DFT results

| formula | space group | theory | remark | result |
|---|---|---|---|---|
| tetragonal TiWO₄ | I-4m2, #119 | r²SCAN | - | unit cell volume (Z = 2) 131.1 Å³ |
| orthorhombic NbPF | Cmmm, #65 | PW91 | - | unit-cell volume 199.6 Å³; number of atoms in the cell 12; volume per atom 16.63 Å³ |
| NaLiThN2 | P3m1 | r²SCAN | - | volume of the unit cell (5 atoms) 75.20 Å³; volume per atom 15.04 Å³ |
| monoclinic GaAl₂BSb₄ | Pm, #6 | r²SCAN | - | volume of the conventional unit cell 209.7 Å³; number of atoms in the cell 8 |
| cubic Li₂TlP | Fm-3m, #225 | MACE-MPA-0 (machine-learned potential) | - | unit cell volume 290.4 Å³; number of atoms in the cell 16; volume per atom 18.15 Å³ |
| trigonal ordered CuCl₀.₇₅Br₀.₂₅ | P3m1, #156 | PBEsol | - | conventional cell volume 154.0 Å³; number of atoms in the cell 8 |
| cubic VCo₃Te₄ | P-43m, #215 | PBEsol | - | cell volume V (8 atoms) 168.6 Å³; volume per atom 21.08 Å³ |
| hexagonal B₃N₂Sb | P-6m2, #187 | rev-vdW-DF2 | - | unit cell volume 149.5 Å³; number of formula units Z 2 |
| rhombohedral Ca₃La₂Ni₆ | R-3m, #166 | r²SCAN+rVV10 | - | conventional cell volume (hexagonal axes, 33 atoms) 768.6 Å³ |
| monoclinic ScInGe₂O₇ | C2, #5 | r²SCAN | - | volume of the conventional unit cell 279.8 Å³; number of formula units Z 2; volume per atom 12.72 Å³ |
| rhombohedral Ga₂O₃ | R-3, #148 | PBEsol | - | volume of the unit cell (hexagonal axes) 305.2 Å³; number of atoms in the cell 30 |
| tetragonal SnTiSe₄ | I-4, #82 | SevenNet-0+D3(BJ) (machine-learned potential) | doubtful: it relaxed to a cell whose proportions differ from the given one's by over 8% | unit cell volume (Z = 2) 319.5 Å³; volume per atom 26.63 Å³ |
| hexagonal Sr₂ZnCuAs₂ | P-6m2, #187 | HSE06 | - | volume of the unit cell (Z = 1) 141.1 Å³ |
| rhombohedral Hf₂GaO | R3m, #160 | r²SCAN | - | volume of the unit cell (hexagonal axes) 183.7 Å³; number of formula units Z 3; volume per atom 15.31 Å³ |
| cubic Ni₂PbO₄ | Fd-3m, #227 | r²SCAN | - | unit-cell volume (Z = 8) 653.5 Å³ |
| tetragonal AgZn₂InS₄ | I-4, #82 | HSE06 | - | unit-cell volume 354.6 Å³; number of atoms in the cell 16 |
| rhombohedral Lu₂NAs | R-3m, #166 | PBEsol | - | cell volume (hexagonal axes) 205.1 Å³; number of formula units Z 3 |
| tetragonal ordered Mg₀.₇₅Zn₀.₂₅Te | I-42m, #121 | r²SCAN | - | volume of the unit cell 519.2 Å³; number of atoms in the cell 16 |
| orthorhombic Cs₂RbTaS₂Se₂ | Cmm2, #35 | HSE06 | - | conventional cell volume 1233 Å³; number of formula units Z 4; volume per atom 38.53 Å³ |
| AgCrTe2 | P-3m1 | PET-OMat-S (machine-learned potential) | - | volume of the conventional unit cell (4 atoms) 96.24 Å³; volume per atom 24.06 Å³ |
| NiZrWN4 | P4122 | r²SCAN | - | cell volume 325.9 Å³; number of atoms in the cell 28; volume per atom 11.64 Å³ |
| orthorhombic CaIrO₃ | Pnma, #62 | r²SCAN | - | unit-cell volume (20 atoms) 228.4 Å³ |
| Ca4Se3Cl2 | R-3m | r²SCAN+rVV10 | - | unit-cell volume (hexagonal axes) 707.4 Å³; number of formula units Z 3 |
| orthorhombic SbPOCl₈ | Pnma, #62 | rVV10 | - | conventional cell volume 1137 Å³; number of atoms in the cell 44; volume per atom 25.85 Å³ |
| HgTaO3 | Pm-3m | PBE | - | cell volume (Z = 1) 66.01 Å³ |
| cubic TiFePtZn | F-43m, #216 | r²SCAN | - | volume of the conventional unit cell (16 atoms) 223.7 Å³ |
| cubic Sr₃PCl₃ | Pm-3m, #221 | BEEF-vdW | - | unit-cell volume (7 atoms) 225.5 Å³ |
| rhombohedral CsUF₆ | R-3, #148 | SevenNet-0 (machine-learned potential) | - | volume of the conventional unit cell (hexagonal axes, Z = 3) 502.0 Å³ |
| orthorhombic BaSrMg₄Cu₄ | Cmmm, #65 | PBEsol | - | volume of the conventional unit cell 442.0 Å³; number of atoms in the cell 20 |
| LaTaO4 | C2/c | HSE06 | - | unit cell volume (Z = 4) 330.1 Å³ |
| hexagonal Nb₄Al₃C₆ | P6₃/mmc, #194 | PBEsol | - | cell volume (Z = 2) 287.3 Å³ |
| cubic V₂Si₂O₇ | Fd-3m, #227 | rSCAN | - | unit cell volume (88 atoms) 754.5 Å³ |